## Pb₃Ir₂S₃ (lead iridium sulfide) (#148), (11-20) facet
r2SCAN+rVV10 results
surface energy σ: 0.91 J/m2

## HfCuGe (hafnium copper germanide) (#62)
r2SCAN meta-GGA results
current spin polarisation (positive for majority spin): 0.00 %
minimum plasma energy ħω_p over all directions: 2.91 eV
ħω_p (largest principal component): 3.87 eV
electron mean free path–resistivity product λρ_0: 19.3 10⁻¹⁶ Ω m²
(ρλ)_min (best transport axis): 14.2 10⁻¹⁶ Ω m²
product of bulk resistivity and mean free path along the least favourable axis: 25.0 10⁻¹⁶ Ω m²

## RbYS₂ (rubidium yttrium sulfide) (#166), Rb monovacancy (VRb)
HSE06 hybrid DFT results
remark: further charges may be stable
transition level ε(1+/1-) measured from the VBM: 0.52 eV
transition level ε(1+/1-) measured down from the CBM: 2.75 eV

## Er₂HfS₅ (erbium hafnium sulfide) (#62), antisite Er on the Hf sublattice (ErHf)
HSE06 hybrid DFT results
remark: further charges may be stable; 4f levels left out
transition level ε(1+/1-) measured from the VBM: 0.05 eV
transition level ε(1+/1-) measured down from the CBM: 2.03 eV

## AgCuGeHgS₄ (#82)
PET-MAD-S 1.6 (machine-learned potential) results
polycrystalline shear modulus in the Voigt-Reuss-Hill approximation: 19.93 GPa
VRH Young's modulus: 54.07 GPa
elastic tensor component C11: 80.82 GPa
elastic tensor component C12: 57.55 GPa
elastic tensor component C13: 53.86 GPa
elastic tensor component C33: 73.27 GPa

## YVSe4 (P-1)
r2SCAN+rVV10 results
hole effective mass at 15° from [11−1]: 1.4 m0
hole effective mass at 21° from [1−1−1]: 1.8 m0
hole effective mass at 19° from [101]: 2.2 m0

## intermetallic CaZrIr₂Al (#119)
r2SCAN meta-GGA results
average volume per atom: 20.2 Å3/atom

## InGa₅P₆ (indium gallium phosphide) (#156)
PET-OMat-S+D3(BJ) (machine-learned potential) results
polycrystalline shear modulus in the Voigt-Reuss-Hill approximation: 43.01 GPa
VRH Young's modulus: 108.9 GPa
elastic tensor component C11: 137.1 GPa
elastic tensor component C12: 53.55 GPa
elastic tensor component C13: 35.79 GPa
elastic tensor component C33: 172.6 GPa

## Sc5HfSb6 (C2/m)
r2SCAN+rVV10 results
average net Bader charge per Sc atom: 1.57 e
average net Bader charge per Hf atom: 1.63 e
average net Bader charge per Sb atom: -1.58 e

## CuAuSeS3 (P21/m)
r2SCAN meta-GGA results
Pugh's ductility index (B/G): 1.70
P-wave velocity VP: 3.64 km s⁻¹
shear sound velocity: 2.09 km s⁻¹
average sound velocity: 2.32 km s⁻¹
Debye temperature: 252 K
minimum phonon thermal conductivity: 0.58 W/(m K)

## Ba2Ca(BO3)2 (C2/m), electrons
r2SCAN+SOC results
S at carrier concentration 1e+18 cm⁻³ and T = 600 K: -566 μV K⁻¹
S at carrier concentration 1e+19 cm⁻³ and T = 600 K: -369 μV K⁻¹
S at carrier concentration 1e+20 cm⁻³ and T = 600 K: -183 μV K⁻¹
S at carrier concentration 1e+21 cm⁻³ and T = 600 K: -56 μV K⁻¹

## TaV3Mo4 (Pmmm)
r2SCAN meta-GGA results
stiffness coefficient c44: 115 GPa
stiffness coefficient c55: 53.9 GPa
stiffness coefficient c66: 39.8 GPa

## intermetallic MnAu₄Bi (#123)
r2SCAN meta-GGA results
bandgap calculated with spin–orbit coupling (SOC): 0.00 eV

## intermetallic CoAgCu₆ (#25)
EAM (force field) results
average volume per atom: 12.7 Å3/atom

## HgZn3Te4 (Pmn21), at 300 K
r2SCAN+rVV10 results
lattice thermal conductivity κL of an individual 100 nm crystallite along the a axis: 1.6 W/(m K)
phonon thermal conductivity in the b direction inside one 100 nm grain: 1.1 W/(m K)
c-axis κph within one 100 nm crystallite: 1.4 W/(m K)

## AsBr₅Sr₄ (#12)
BLYP results
conduction-band effective mass: 0.34 m0

## BaMnGe (barium manganese germanide) (#129)
r2SCAN meta-GGA results
shear modulus G: 23.4 GPa
modulus of elasticity: 55.9 GPa
lateral contraction ratio ν: 0.19
density: 5.45 g cm⁻³
bulk modulus under hydrostatic loading: 28.2 GPa
Ranganathan–Ostoja-Starzewski anisotropy index: 1.5

## (NH4)3(HSO4)(SO4) (C2)
r2SCAN+rVV10 results
E_hull: 13 meV per atom
atomization energy per atom: 3.80 eV atom⁻¹
density: 1.86 g cm⁻³
observed: (NH4)3(HSO4)(SO4) (letovicite, C2/c): density 1.83 g/cm³

## Ag₂Se₄SiSr (#23)
r2SCAN+SOC results
remark: The undoped crystal's own electrons and holes change the coefficient by 10 μV/K or more up to 10¹⁸ per cm³ at 900 K, and the second set's often at heavier doping and lower temperature too. Those values hang on the gap, and on giving electrons and holes the same relaxation time. r2SCAN usually makes a gap too narrow. HSE06 gives these bands a gap of 0.97 eV
300 K conductivity-to-relaxation-time ratio (undoped): 2.5e-05 ×10¹⁸ per Ω m s
600 K conductivity-to-relaxation-time ratio (undoped): 0.013 ×10¹⁸ per Ω m s
900 K conductivity-to-relaxation-time ratio (undoped): 0.13 ×10¹⁸ per Ω m s

## Rh₂Sb (rhodium antimonide) (#225)
r2SCAN meta-GGA results
λ_dip (reflectance): 460 nm
reflectance R(λ_dip): 38 %

## CaY₂O₄ (calcium yttrium oxide) (#62), (100) facet, outermost layer half a plane of Ca, subsurface O, O, Y, YO, O, O, YO, Y, O, O, 2 Ca and O
r2SCAN meta-GGA results
surface energy σ: 1.12 J/m2

## AcPtAl₂Ge (actinium platinum aluminum germanide) (#107)
r2SCAN meta-GGA results
plasma frequency: 3.79 eV
root-mean-square Fermi velocity: 6.68 ×10⁵ m/s
ρλ: 23.7 ×10⁻¹⁶ Ω m²
lowest Drude plasma frequency: 3.40 eV
largest intraband plasma frequency: 3.97 eV
resistivity–mean free path product along the best axis: 22.9 ×10⁻¹⁶ Ω m²

## PbAm₃I₈ (lead americium iodide) (#156)
r2SCAN+rVV10 results
E_hull: 10 meV per atom
atomization energy per atom: 3.28 eV atom⁻¹
density: 6.36 g cm⁻³
formation energy with SOC: -1.309 eV atom⁻¹

## intermetallic LaScCu₂ (#123)
r2SCAN meta-GGA results
electronic density of states near the Fermi level (within about 0.2 eV): 0.744 states/eV per atom
average Fermi velocity: 4.444 10⁵ m/s
Drude plasma energy ħω_p averaged over directions: 4.901 eV
intraband plasma energy for polarisation parallel to the basal plane: 5.188 eV
unscreened plasma frequency along c: 4.269 eV
ρ0λ averaged over transport directions: 10.69 10⁻¹⁶ Ω m²